Formula; Symmetry; Case; Method; Result
Mg3PtIn3Ge2; P-62m; -; r2SCAN meta-GGA; "E_above_hull 70 meV atom⁻¹; cohesive energy (E_coh) 3.17 eV/atom; DOS at the Fermi level 0.15 per eV per atom; Sommerfeld constant without mass enhancement 3.15 mJ/(mol K²); theoretical density 6.80 g/cc; formation energy with SOC -0.307 eV/atom"
La2ScAlS6; P21/c; -; r2SCAN meta-GGA; "heat capacity at 50 K and constant volume 53 J/(mol K); heat capacity at 100 K and constant volume 132 J/(mol K); heat capacity at 200 K and constant volume 205 J/(mol K); heat capacity at 298 K and constant volume 227 J/(mol K); heat capacity at 600 K and constant volume 244 J/(mol K); heat capacity at 1000 K and constant volume 247 J/(mol K)"
RbTe; Pbam; -; PET-OMAD-S (machine-learned potential); "softest optical mode frequency at q = 0 (negative if unstable) 16.98 1/cm; isotropically averaged linear thermal expansion coefficient (TEC) at 300 K 43.45 ×10⁻⁶ K⁻¹; Grüneisen parameter at 300 K 1.746; C_p at 300 K 52.66 J/(mol K); entropy S at T = 298.15 K 107.76 J/(mol K)"
Y3PdZn3Si2; P-62m; -; r2SCAN meta-GGA; "E_above_hull 0.0 meV atom⁻¹; cohesive energy (E_coh) 4.10 eV/atom; DOS at the Fermi level 0.42 per eV per atom; Sommerfeld constant without mass enhancement 8.91 mJ/(mol K²); theoretical density 6.02 g/cc"
CaGe2As2; P42mc; -; r2SCAN meta-GGA; "E_above_hull 105 meV atom⁻¹; cohesive energy (E_coh) 3.59 eV/atom; DOS at the Fermi level 0.018 per eV per atom; Sommerfeld constant without mass enhancement 0.20 mJ/(mol K²); theoretical density 4.62 g/cc"
ZnAlSbTe; Pmn21; -; a learned potential, harmonic, at constant volume, without any electrons' part, on a structure that the potential relaxed and DFT didn't; constant-volume heat capacity C_V at 298 K (MLIP, harmonic approximation) 93.2 J/(mol K)
Y8Ir; P-62m; -; r2SCAN meta-GGA; "E_above_hull 64 meV atom⁻¹; cohesive energy (E_coh) 4.66 eV/atom; DOS at the Fermi level 0.92 per eV per atom; Sommerfeld constant without mass enhancement 19.62 mJ/(mol K²); theoretical density 5.50 g/cc; formation energy with SOC -0.196 eV/atom"
Ba2RuCdO6; Fm-3m; on the lattice of Ba2RuZnO6; PBEsol+DMFT; Sommerfeld parameter γ 56.45 mJ/(mol K²)